RbSb2 (C2/m) (at 600 K) was studied in r²SCAN+rVV10, where its phonon frequency below which 50% of the heat is carried equals 28 cm^-1 and its phonon frequency below which 90% of the heat is carried equals 69 cm^-1.
Within r²SCAN with the coupling to phonons, YIn7 (Fm-3m) is found to have a Sommerfeld coefficient γ (r2SCAN, SOC-corrected where applicable) of 15.97 mJ/(mol K²).
DyWC2 (Pnma) was studied in r2SCAN meta-GGA, where its density of states at the Fermi level with spin-orbit coupling equals 0.29 per eV per atom.
Holes in Sr2SnBiP (No. 11) was studied in HSE06+SOC, where its maximum power factor per unit relaxation time (PF/τ) for Seebeck magnitudes ≥ 100 μV/K at room temperature equals 4.4 ×10¹⁰ W/(m K² s).
Within r2SCAN meta-GGA, YMg2Au4Ga (No. 166) is found to have an average interband dielectric loss factor ε″ over the 800–2500 nm band of 44.
CaMg8Al4 (I4/mmm) was studied in r2SCAN meta-GGA, where its unscreened Drude plasma energy equals 5.13 eV, its smallest principal value of unscreened ħω_p equals 4.46 eV, its lowest plasmon energy equals 12.01 eV, its −ε′/ε″ (633 nm) equals 1.2, its αs (opaque sample) equals 20 % and its visible light transmittance of a 10 nm film equals 18 %.
Cu2GaTlS4 (I-42m) was studied in N12-SX, where its calculated energy band gap equals 0.6 eV.
Cu2Mn3S4 (No. 9) was studied in r2SCAN meta-GGA, where its maximum local magnetic moment equals 4.13 μB, its volume magnetization μ0M equals 0.00 T and its energy of the lowest non-ferromagnetic order relative to the ferromagnetic state equals -169 meV per magnetic atom.
Y2CrZnAs2O2 (No. 115) was studied in r2SCAN meta-GGA, where its D(EF) equals 0.17 per eV per atom.
Si–La–Al–O–N glass (29.6 at.% Si, 5.1 at.% La, 1.8 at.% Al, 51.4 at.% O and 12.1 at.% N) was studied in r²SCAN+rVV10 (remark: a learned potential made the glass; this method failed its lab check; its conductivities tend to be low), where its thermal conductivity at 100 K from Allen-Feldman theory equals 0.389 W/m·K, its thermal conductivity at 150 K from Allen-Feldman theory equals 0.560 W/m·K, its thermal conductivity at 200 K from Allen-Feldman theory equals 0.685 W/m·K, its thermal conductivity at 250 K from Allen-Feldman theory equals 0.776 W/m·K, its thermal conductivity at 400 K from Allen-Feldman theory equals 0.940 W/m·K and its thermal conductivity at 500 K from Allen-Feldman theory equals 0.999 W/m·K.
Nb4MoGe3 (No. 140) was studied in r2SCAN meta-GGA, where its Im ε_inter at ħω = 0.5 eV equals 54, its Im ε_inter at ħω = 0.75 eV equals 46, its Im ε_inter at ħω = 1 eV equals 40, its Im ε_inter at ħω = 1.25 eV equals 32, its Im ε_inter at ħω = 1.5 eV equals 35 and its Im ε_inter at ħω = 2 eV equals 26.
Ca2MoO4 (No. 227) was studied in r2SCAN meta-GGA, where its V/N equals 14 A^3/atom.
Within r²SCAN+rVV10, K2MoS4 (No. 62) is found to have an average on-site IFC (K) of 25 N/m, an average on-site IFC (Mo) of 517 N/m and an average on-site IFC (S) of 139 N/m.
Cs2PbUS4 (P2/m) was studied in r²SCAN+rVV10, where its average Bader charge of Cs equals 0.79 e, its average Bader charge of Pb equals 1.06 e, its average Bader charge of U equals 2.12 e and its average Bader charge of S equals -1.19 e.
Within r²SCAN+rVV10, amorphous Hf59Si41 oxide (remark: a learned potential made the glass; this method failed its lab check; its conductivities tend to be low) is found to have a κAF(300 K) of 0.628 W/m·K and a thermal diffusivity κ/(ρc) at room temperature of 0.288 mm²/s.
ScOsGe (No. 189) was studied in HSE06 hybrid DFT, where its density of states within about 0.4 eV of the Fermi energy equals 0.163 states/eV per atom.
C16H18N2 (No. 2) was studied in r²SCAN+rVV10, where its electron effective mass for density of states calculations equals 4.7 m₀, its NC (300 K) equals 2.6e+20 cm⁻³, its E_CB2 − E_CB1 equals 1.86 eV, its hole eff. mass equals 1.4 m₀, its hole DOS effective mass equals 4.6 m₀ and its effective density of states for holes at room temperature equals 2.4e+20 cm⁻³.
Within DFT (PBEsol), SrPt3B (P4mm) (on the lattice of CaPt3B) is found to have an incompressibility of 208 GPa.
Within r²SCAN+U, Cu2NiTeO6 (No. 24) is found to have a magnitude of the Cu spin magnetic moment with spin-orbit coupling of 0.71 μB, a magnitude of the Ni spin magnetic moment with spin-orbit coupling of 1.68 μB and a net spin moment with SOC of 1.00 μB per formula unit.
Within r²SCAN shifted to the HSE06 gap, PuMg2H7 (P41212) is found to have a static refractive index n(0) of 2.39, a high-frequency dielectric constant ε∞ of 5.73, a refractive index at 589 nm of 2.87, a long-wavelength Δn of 0.034, a Δn(589 nm) of 0.013 and a photon energy at which the direct absorption coefficient reaches 1 μm⁻¹ of 2.25 eV.
Within r2SCAN meta-GGA, SrMgNiGe2 (No. 119) is found to have an average Bader charge of Sr of 1.35 e, an average Bader charge of Mg of 1.55 e, an average Bader charge of Ni of -0.41 e and an average Bader charge of Ge of -1.25 e.
Ba8H2As4O (I4/mmm) was studied in r²SCAN+rVV10, where its calculated lowest direct bandgap equals 0.93 eV.
TlMgInI2Br4 (C2) was studied in r2SCAN meta-GGA, where its mean bond length between the Mg site and its 6 nearest neighbours equals 2.769 Å.
Within DFT (PBEsol), Mg2HfZrRh2Ga2 (No. 115) (P-4m2 ordering, 33% unlike pairs) is found to have a density of states within about 0.4 eV of the Fermi energy of 0.417 states/eV per atom.